Calculations on Co1 Si2 Y1 (Cmcm) with PET-OMat-S (machine-learned potential) yield a unit cell volume (16 atoms) of 258.5 Å³.

With DFT-HSE06, we obtain for Y2Ir2Ag (Immm) a unit cell volume (10 atoms) of 207.2 Å³ and a volume per atom of 20.72 Å³.

With DFT-PBEsol, we obtain for Gd6GeTe3Se2 (C2/m) (remark: not the ground state) a unit cell volume (24 atoms) of 640.5 Å³ and a volume per atom of 26.69 Å³.

With DFT-r2SCAN, we obtain for Au1 Cl2 S1 Y1 (Pnma) a unit cell volume (20 atoms) of 486.8 Å³.

Calculations on rock-salt boron phosphide with PET-OMAD-S (machine-learned potential) yield a unit cell volume of 78.48 Å³, a number of atoms in the cell of 8 and a volume per atom of 9.810 Å³.

With DFT (LDA), we obtain for GeScSb3Te7 (P3m1) a unit cell volume (Z = 1) of 356.8 Å³ and a volume per atom of 29.73 Å³.

With DFT-r2SCAN, we obtain for Ca1 La1 Li1 O6 W1 (Pc) a unit cell volume (20 atoms) of 243.2 Å³.

With PET-MAD-S 1.6 (machine-learned potential), we obtain for Hg3 Pb2 Te5 (I-4m2) a unit cell volume of 800.7 Å³ and a number of formula units Z of 2.

Calculations on Cl1 F2 I3 Tl6 (C2/m) with r2SCAN+rVV10 yield a unit cell volume of 757.9 Å³ and a number of formula units Z of 2.

Calculations on Hf2 Ru1 Zn1 (P4/mmm) with DFT-r2SCAN yield a unit cell volume (4 atoms) of 69.27 Å³.

Calculations on Al2 Au3 Zn1 (P4/mmm) with GAM yield a unit cell volume (Z = 1) of 99.77 Å³ and a volume per atom of 16.63 Å³.

With r2SCAN+D3(BJ), we obtain for trigonal Te (P3121) a unit cell volume of 101.5 Å³ and a number of atoms in the cell of 3.